DFT results

When Cd2PbSe3 [I-4m2] is calculated with PBEsol, the volume of the conventional unit cell (Z = 2) is 378.2 Å³.
When MgZn<sub>3</sub>O<sub>4</sub> [Cm] is calculated with r2SCANh, the unit cell volume is 187.8 Å³ and the number of formula units Z is 2.
When cubic perovskite PbSnO3 [Pm-3m] is calculated with optB88-vdW, the unit cell volume (5 atoms) is 71.27 Å³.
We ran MS2 on V<sub>2</sub>ReRu [Fm-3m] and found that its conventional cell volume (16 atoms) is 214.5 Å³.
When LaCoGe2Si [I4mm] is calculated with r2SCAN, the unit cell volume (10 atoms) is 179.7 Å³.
When Ge<sub>5</sub>Si<sub>2</sub>C<sub>3</sub> [Cm] is calculated with r2SCAN, the conventional cell volume (Z = 2) is 281.4 Å³.
We ran r2SCAN on chalcopyrite LiInTe2 [I-42d] and found that its conventional cell volume (16 atoms) is 540.3 Å³ and its volume per atom is 33.77 Å³.
When NaLaHf2O6 [R3] is calculated with PBEsol, the unit cell volume (hexagonal axes) is 392.7 Å³ and the number of atoms in the cell is 30.